Calculated properties

Crystal & Symmetry & Case & Method & Remark & Result \\
\hline
Ba3SnGe2O8 & P-3m1 & - & HSE06 & - & calculated least direct gap 3.96 eV; calculated band gap with spin-orbit coupling 3.34 eV; calculated least direct gap with spin-orbit coupling 3.93 eV \\
Sr6MgMo3O14 & P1 & - & r2SCAN+U & - & density 5.44 g/cm³ \\
Ti$_{2}$WMoCo$_{8}$ & P3m1 & at p = 6 GPa & AM05 & - & magnetic moment 0.37 μB per atom \\
CdP & Pbca & temperature: 300 & Boltzmann equation in r2SCAN+rVV10 & - & mean lattice thermal conductivity at 300 K by the Boltzmann equation in r2SCAN 2.29 W/(m K); lattice thermal conductivity in its worst direction at 300 K by the Boltzmann equation in r2SCAN 2.01 W/(m K); ratio of the best direction's lattice thermal conductivity to the worst's at 300 K by the Boltzmann equation in r2SCAN 1.27; mean width of the phonons, as a share of their frequency, at 300 K by the Boltzmann equation in r2SCAN 1.78 %; share of the lattice thermal conductivity that is tunnelling between modes at 300 K by the Boltzmann equation in r2SCAN 4.91 % \\
Li$_{3}$Nd$_{2}$YSe$_{6}$ & C2/m & - & r2SCAN shifted to the HSE06 gap & 4f levels left out & calculated onset above band gap 1.03 eV; onset of direct absorption at 10 per μm 3.31 eV; direct absorption at 589 nm 0.00 per μm; efficiency of an ideal solar cell 0.5 μm thick by direct absorption 2.0 % \\
CrMoO$_{3}$ & P$\bar{3}$ & - & r2SCAN+U & - & formation energy -2.14 eV per atom \\
GaTiI$_{4}$ & C2/m & - & r2SCAN+U+rVV10 & - & field gradient Vzz (Ga) 0.91 ×10²¹ V/m²; field gradient's asymmetry (Ga) 0.84; quadrupole coupling size (Ga) 3.75 MHz; highest NQR line (Ga) 2.08 MHz; field gradient Vzz (Ti) 4.36 ×10²¹ V/m²; field gradient's asymmetry (Ti) 0.09 \\
Li$_{2}$CeP$_{2}$ & P$\bar{3}$m1 & at 600 kelvin & r²SCAN & - & frequency below which heat is carried (50%) 57 cm-1; frequency below which heat is carried (90%) 186 cm-1 \\